DFT results

r2SCAN meta-GGA gives BaBiO(AsO4) [P-1, triclinic] an elastic constant (C24) of 6.8 GPa, an elastic constant (C25) of 6.2 GPa, an elastic constant (C26) of -22.0 GPa, an elastic constant (C34) of -9.5 GPa, an elastic constant (C35) of 11.9 GPa and an elastic constant (C36) of 16.8 GPa.

r2SCAN meta-GGA gives Cu2AlS3 [Cc, monoclinic] an elastic constant (C46) of -10.8 GPa.

r2SCAN meta-GGA predicts that La2Ni2Ga3Sn [Cmmm, orthorhombic] has an elastic constant (C44) of 58.8 GPa, an elastic constant (C55) of 39.3 GPa and an elastic constant (C66) of 56.8 GPa.

r2SCAN meta-GGA gives Sc2Ru3Ir [P6_3/mmc, hexagonal] an elastic constant (C11) of 328 GPa, an elastic constant (C12) of 193 GPa, an elastic constant (C13) of 140 GPa, an elastic constant (C33) of 328 GPa and an elastic constant (C44) of 54.0 GPa.